Computed values

Cu<sub>2</sub>GeS<sub>3</sub>(010) on top of KTbS<sub>2</sub>(10-11) was studied in r²SCAN+rVV10, where its work of separation (WoS) equals 0.505 J/m2, its shortest interfacial contact distance equals 2.24 angstrom and its interface dipole Δ equals 1.97 eV.
Experiment gives Ni on BN (cubic) a work of adhesion of 0.465 J/m² (polycrystal, liquid metal, high pressure high temperature contact, from solidified droplets, wetting angle). the Ni(001)–layered boron nitride-structured BN(0001) interface was studied in r²SCAN+rVV10 (remark: this method failed its lab check), where its interfacial cleavage energy equals 0.47 J/m2, its effective work of adhesion min(W<sub>sep</sub>, 2γ_metal) equals 0.47 J/m2 and its Young contact angle θ<sub>Y</sub> equals 147 °.
monoclinic BiVO<sub>4</sub>(110) on top of Nb<sub>2</sub>O<sub>5</sub>(001) was studied in r²SCAN+rVV10, where its work of separation (WoS) equals 0.901 J/m2, its shortest interfacial contact distance equals 2.02 angstrom and its interface dipole Δ equals -1.20 eV.
RuAl(100) on top of La<sub>4</sub>O<sub>4</sub>Se<sub>3</sub>(100) was studied in r²SCAN+rVV10 (remark: this method failed a lab check: work of separation), where its work of separation (WoS) equals 1.94 J/m2.
the Ni(111)–ZnTiO<sub>3</sub>(0001) interface was studied in r²SCAN+rVV10 (remark: this method failed a lab check: a work of adhesion's change between two substrates), where its interfacial cleavage energy equals 1.25 J/m2, its effective work of adhesion min(W<sub>sep</sub>, 2γ_metal) equals 1.25 J/m2 and its Young contact angle θ<sub>Y</sub> equals 120 °.
Within r²SCAN+rVV10, R-3m Sr2NI(10-14) on I4/mmm Ba4As2O(101) is found to have a work of separation (WoS) of 0.71 J/m2, a shortest interfacial contact distance of 2.91 angstrom and an interface dipole Δ of 0.45 eV.
RuAl(100) on top of ZnSnO<sub>3</sub>(11-20) was studied in r²SCAN+rVV10 (remark: this method failed a lab check: work of separation), where its work of separation (WoS) equals 2.82 J/m2.
Within r²SCAN+rVV10, hexagonal NbN(10-10) on top of Cu<sub>2</sub>ZnSnSe<sub>4</sub>(100) (remark: this method failed a lab check: work of separation) is found to have a work of separation (WoS) of 0.24 J/m2.
Hf<sub>3</sub>AlN(001) on top of MoSe<sub>2</sub>(0001) was studied in r²SCAN+rVV10 (remark: this method failed a lab check: work of separation), where its work of separation (WoS) equals 1.25 J/m2.
the Ag(111)–MgTiO<sub>3</sub>(10−14) interface was studied in r²SCAN+rVV10 (remark: this method failed a lab check: a work of adhesion's change between two substrates), where its interfacial cleavage energy equals 0.69 J/m2, its effective work of adhesion min(W<sub>sep</sub>, 2γ_metal) equals 0.69 J/m2 and its Young contact angle θ<sub>Y</sub> equals 116 °.
Nb<sub>5</sub>B<sub>6</sub>(010) on top of Cu(100) was studied in r²SCAN+rVV10, where its work of separation (WoS) equals 3.66 J/m2, its shortest interfacial contact distance equals 2.42 angstrom and its contact potential equals -0.533 eV.
Cr<sub>3</sub>Si(100) on top of TiB(210) was studied in r²SCAN+rVV10, where its work of separation (WoS) equals 5.23 J/m2, its shortest interfacial contact distance equals 2.05 angstrom and its contact potential equals -0.21 eV.
Au(100) on top of KTaO<sub>3</sub>(100) was studied in r²SCAN+rVV10 (remark: this method failed a lab check: work of separation), where its work of separation (WoS) equals 0.346 J/m2.
Within r²SCAN+rVV10, Ti<sub>2</sub>AlC(0001) on top of RbN<sub>3</sub>(001) (remark: this method failed a lab check: work of separation) is found to have a work of separation (WoS) of 2.66 J/m2.
When Cr on Al2O3 is measured, the work of adhesion is 2.02 J/m² (single crystal, (0001) face, liquid metal). Within r²SCAN+rVV10, the Cr(110)–corundum-structured Al<sub>2</sub>O<sub>3</sub>(01−12) interface (remark: this method failed a lab check: a work of adhesion's change between two substrates) is found to have an interfacial cleavage energy of 1.85 J/m2, an effective work of adhesion min(W<sub>sep</sub>, 2γ_metal) of 1.85 J/m2 and a Young contact angle θ<sub>Y</sub> of 114 °.
Within r²SCAN+rVV10, BAs(110) on top of OsSi(110) is found to have a work of separation (WoS) of 2.50 J/m2, a shortest interfacial contact distance of 1.99 angstrom and an interface dipole Δ of -0.78 eV.
Within r²SCAN+rVV10, Pd(100) on top of Sr<sub>2</sub>ZnN<sub>2</sub>(001) (remark: this method failed a lab check: work of separation) is found to have a work of separation (WoS) of 1.58 J/m2.
Within r²SCAN+rVV10, Li(110) on top of Ta<sub>5</sub>Si<sub>3</sub>(211) is found to have a work of separation (WoS) of 2.25 J/m2, a shortest interfacial contact distance of 2.45 angstrom and a contact potential of -1.12 eV.
Within r²SCAN+rVV10, CuTe(001) on top of α-W(100) is found to have a work of separation (WoS) of 2.29 J/m2, a shortest interfacial contact distance of 2.76 angstrom and a contact potential of 0.381 eV.
Within r²SCAN+rVV10, TiO<sub>2</sub>(112) (I4<sub>1</sub>/amd) on top of MgGeN<sub>2</sub>(010) is found to have a work of separation (WoS) of 2.28 J/m2, a shortest interfacial contact distance of 1.77 angstrom and an interface dipole Δ of 1.65 eV.
Within r²SCAN+rVV10, Ti<sub>5</sub>Se<sub>4</sub>(100) on top of MgSiN<sub>2</sub>(010) (remark: this method failed a lab check: work of separation) is found to have a work of separation (WoS) of 0.66 J/m2.
VIr<sub>3</sub>(111) on top of LiO(0001) was studied in r²SCAN+rVV10 (remark: this method failed a lab check: work of separation), where its work of separation (WoS) equals 0.71 J/m2.
Within r²SCAN+rVV10, perovskite LaRhO3(100) with an orthorhombic LaCrO3(100) overlayer is found to have a work of separation (WoS) of 3.55 J/m2, a shortest interfacial contact distance of 1.98 angstrom and an interface dipole Δ of 0.195 eV.
Within r²SCAN+rVV10, IrO<sub>2</sub>(100) on top of TiO<sub>2</sub>(110) (P4<sub>2</sub>/mnm), coincidence cell 2 (remark: this method failed a lab check: work of separation) is found to have a work of separation (WoS) of 0.528 J/m2.